Simulation summary

HSE predicts that VFeO4 in P-1 has a calculated band-gap energy of 3.46 eV. When VFeO4 (phase I, P-1) is measured, the band gap is 2.1 eV.